## Zn₄ScAlO₇ (P6₃/mmc, hexagonal)
PBEsol results
direction-averaged hole mass mh (harmonic mean): 1.179 m_0

## cubic Sc₂O₃, silicon interstitial defect
r2SCAN with HSE06 band edges results
no. of unpaired electrons for defect charge +4: 0.00
no. of unpaired electrons for defect charge +2: 0.00
no. of unpaired electrons for defect charge 0: 0.00
no. of unpaired electrons for defect charge -1: 1
no. of unpaired electrons for defect charge -2: 0.00

## C₁₂H₁₆N₂O₁₂ (P1̄, triclinic)
r2SCAN+rVV10 results
elastic stiffness constant C44: 17.6 GPa
elastic stiffness constant C55: 31.1 GPa
elastic stiffness constant C66: 11.8 GPa
elastic stiffness constant C14: 10.7 GPa
elastic stiffness constant C15: 23.7 GPa
elastic stiffness constant C16: 12.7 GPa

## Tl₅GaF₈ (F4̄3m, cubic)
HSE06 results
calculated smallest direct gap: 4.76 eV
calculated E_gap with SO coupling: 4.51 eV
calculated Eg^dir (with SOC): 4.61 eV

## Ti₂MoAu (P4/mmm, tetragonal)
MACE-MPA-0 (machine-learned potential) results
ΔHf: -0.36 eV/atom

## BiPd3Te2 (P63/mmc)
r2SCAN+rVV10 results
atomic volume: 21.8 A^3/atom

## Sc2RhPd (P4/mmm)
r²SCAN results
elastic stiffness constant C11: 185 GPa
elastic stiffness constant C12: 101 GPa
elastic stiffness constant C13: 114 GPa
elastic stiffness constant C33: 180 GPa
elastic stiffness constant C44: 51.8 GPa
elastic stiffness constant C66: 43.6 GPa

## MgSb₂O₄ (P4₂/mbc, tetragonal)
r²SCAN results
root mean square displacement (RMSD) of oxygen atoms along a single axis at 0 K: 6.0 pm
root mean square displacement (RMSD) of oxygen atoms along a single axis at 300 K: 10.4 pm
root mean square displacement (RMSD) of magnesium atoms along a single axis at 0 K: 5.0 pm
root mean square displacement (RMSD) of magnesium atoms along a single axis at 300 K: 8.4 pm
root mean square displacement (RMSD) of antimony atoms along a single axis at 0 K: 3.6 pm
root mean square displacement (RMSD) of antimony atoms along a single axis at 300 K: 8.9 pm